Crystal  Symmetry  Theory  Remark  Result
magnesium bromide MgBr₂  P3̄m1, no. 164  r²SCAN+D3  -  unit cell volume 79.53 Å³; number of formula units Z 1
wurtzite GaAs  P63mc  GFN1-xTB (tight binding)  -  unit-cell volume (Z = 2) 96.32 Å³; volume per atom 24.08 Å³
zinc tin phosphide ZnSnP₂  Pmn2₁, no. 31  SevenNet-0+D3(BJ) (machine-learned potential)  -  unit cell volume 179.8 Å³; number of atoms in the cell 8
MgCu₂GeSe₃Te  Cm, no. 8  SevenNet-l3i5 (machine-learned potential)  -  volume of the conventional unit cell 395.4 Å³; number of formula units Z 2; volume per atom 24.71 Å³
calcium silver selenide CaAg₂Se₂  P3̄m1, no. 164  LDA  -  cell volume V (Z = 1) 106.4 Å³; volume per atom 21.28 Å³
radium manganese uranium oxide Ra₂MnUO₆  Fm3̄m, no. 225  r²SCAN+U  -  conventional cell volume (Z = 4) 632.8 Å³; volume per atom 15.82 Å³
Re-Fe-Al compound ReFe₂Al  F4̄3m, no. 216  SCAN  doubtful  unit-cell volume 199.7 Å³; number of atoms in the cell 16
ordered Ge₁.₂₅Si₁.₇₅C  Pm, no. 6  MACE-MPA-0 (machine-learned potential)  -  cell volume V (16 atoms) 250.3 Å³
titanium platinum silicide TiPtSi  F4̄3m, no. 216  optB88-vdW  -  volume of the conventional unit cell (12 atoms) 205.5 Å³
tantalum cobalt silicide Ta₃Co₂Si₃  Cmcm, no. 63  r2SCAN  -  conventional cell volume 434.6 Å³; number of formula units Z 4
B₃ScAl₂N₆  P31m, no. 157  PBEsol  -  unit cell volume 105.3 Å³; number of atoms in the cell 12
bismuth iron oxide BiFeO₃  R3c, no. 161  SevenNet-0 (machine-learned potential)  not the ground state  cell volume (hexagonal axes) 388.2 Å³; number of formula units Z 6
NbZrCGe  P-6m2  rev-vdW-DF2  -  cell volume V 122.1 Å³; number of atoms in the cell 8
sodium barium zirconium fluoride NaBaZr₂F₁₁  I4₁/a, no. 88  r2SCAN  -  unit-cell volume 1598 Å³; number of atoms in the cell 120
nickel boride NiB  Cmcm, no. 63  PET-OMat-S (machine-learned potential)  -  unit-cell volume 64.20 Å³; number of atoms in the cell 8
TaTi2Mo3  I4/mmm  PET-MAD-S 1.6 (machine-learned potential)  -  cell volume V (24 atoms) 390.2 Å³
Hf-Pt-Cu compound HfPt₂Cu  P4/mmm, no. 123  GAM  -  conventional cell volume 64.13 Å³; number of atoms in the cell 4
Al₄Ga₃P₅As₂  R3m, no. 160  PW91  -  volume of the unit cell (hexagonal axes) 920.9 Å³; number of formula units Z 3; volume per atom 21.93 Å³
bismuth gold hafnium telluride BiAuHfTe₄  P6₃mc, no. 186  r²SCAN+rVV10  -  cell volume 441.4 Å³; number of atoms in the cell 14
PtGeSe  Pca2₁, no. 29  r²SCAN+rVV10  -  unit cell volume (Z = 4) 220.4 Å³
FeB-type HfSi  -  LDA  -  cell volume V 131.0 Å³; number of formula units Z 4
vacancy-ordered double perovskite Cs₂PbCl₆  Fm3̄m, no. 225  MACE-MPA-0+D3(BJ) (machine-learned potential)  -  unit-cell volume 1175 Å³; number of formula units Z 4; volume per atom 32.64 Å³
Ca₇Si₁₆O₃₉  P3̄, no. 147  r2SCAN  -  cell volume (62 atoms) 949.8 Å³
Ru-Sn compound RuSn₂  I4/mcm, no. 140  r2SCAN  -  conventional cell volume (12 atoms) 234.8 Å³
calcium tantalum sulfide CaTa₃S₆  P6₃/mcm, no. 193  r2SCAN  -  cell volume V (20 atoms) 415.4 Å³
nickel technetium oxide NiTc₂O₈  P2₁3, no. 198  r²SCAN+U  -  unit cell volume (Z = 4) 704.0 Å³
Sc-Sn compound Sc₅Sn₃  P6₃/mcm, no. 193  revPBE  -  unit cell volume (16 atoms) 385.6 Å³; volume per atom 24.10 Å³
yttrium niobium sulfide YNbS₄  P2/c, no. 13  HSE06  -  unit cell volume 259.5 Å³; number of atoms in the cell 12
lithium nickel tungsten oxide Li₂NiW₂O₈  P1̄, no. 2  PBE+U  -  volume of the unit cell 140.8 Å³; number of atoms in the cell 13
chalcopyrite LiInTe₂  -  PET-OMAD-S (machine-learned potential)  -  unit cell volume (Z = 4) 518.3 Å³
Hf₃ZrAsN₄Te  P3̄m1, no. 164  r2SCAN  -  cell volume V (Z = 2) 316.4 Å³; volume per atom 15.82 Å³
Cs-K compound CsK₂  P6/mmm, no. 191  r2SCAN  -  unit cell volume 273.7 Å³; number of atoms in the cell 3